First-principles data

We ran r2SCAN+DMFT at 600 K, paramagnetic on Cu₅Ag₄O₁₀ (space group #12) and found that its maximum instantaneous local moment along a single axis (DMFT) is 1.01 μB.